Simulation summary

Crystal & Space group & Functional & Remark & Total magnetic moment [μB/formula unit] \\
\hline
NaCl-type plutonium antimonide & - & PBEsol+SOC & other calculations of this phase find no net moment & 4.66 \\
Sr3ScMnO6 & C2/c & r²SCAN & another spin order may be lower & 4.00 \\
Ag$_2$MnSiSe$_4$ & I-4 & r2SCANh & - & 0.00 \\
Ti$_7$N$_8$ & P-3m1 & r²SCAN & - & 0.00 \\
CrRu3Ga2 & P4/mmm & r²SCAN & - & 1.4 \\
Lu$_2$Fe$_4$GeSiC$_2$ & Pmma & r²SCAN & - & 0.00 \\
LiBaCuTe$_2$ & Fddd & r²SCAN & - & 0.00 \\
HfPtGe & Pnma & vdW-DF-cx & - & 0.00 \\
KNaCl$_2$ & R-3m & r2SCAN+rVV10 & - & 0.00 \\
Sc$_2$TiPt$_3$ & Immm & r²SCAN & - & 0.00 \\
KMnSe$_2$ & I-4m2 & optB88-vdW & - & 4.0 \\
FeO & Fm-3m & EV93 & other calculations of this phase find no net moment & 4.00 \\
CsKPuCl6 & Cc & r2SCAN+U & - & 4.00 \\
HfNb$_7$Mo$_4$ & P-3m1 & PBEsol & - & 0.00 \\
LiCa3NbN4 & P-1 & r²SCAN & - & 0.00 \\
GdIr$_6$SnB$_2$ & P4/mmm & PBE & - & 0.00 \\
thortveitite-type copper diarsenate & - & PBEsol & other calculations of this phase find no net moment & 1.74 \\
Ba$_2$CrO$_4$ & Pnma & r2SCAN+U & - & 0.00 \\
Ag$_8$Hg$_3$Sn$_4$NbSe$_{16}$ & P1 & r2SCAN+rVV10 & the magnetic order is undecided & 1.00 \\
OsSbTe & P2$_1$/c & HSE06 & - & 0.00 \\
Nb$_7$Ni$_6$B$_8$ & P6/m & PBE & - & 0.00 \\
Tc3N & P-6m2 & r²SCAN & - & 0.00 \\
NaCaCl$_3$ & Imm2 & r2SCAN+rVV10 & - & 0.00 \\
LiSrIrH$_6$ & F-43m & LDA & - & 0.00 \\
TcO3 & Pnma & HSE06 & - & 0.00 \\
La$_4$Sc$_3$AlO$_{12}$ & P-1 & r²SCAN & - & 0.00 \\
Hf6IrPt2 & I4/mmm & r²SCAN & - & 0.00 \\
Hf6NiAl2 & P-62m & r²SCAN & - & 0.00 \\
CuZnP & F-43m & HSE06 & - & 0.00 \\
gadolinium indate (GdInO$_3$) & C2/m & PBEsol & another spin order may be lower & 7.0 \\
ReBe$_{16}$Sn$_{15}$As$_{32}$ & P-4 & r²SCAN & the magnetic order is undecided & 1.00 \\
HgGa2SiAs4 & I-4 & r2SCAN+rVV10 & - & 0.00 \\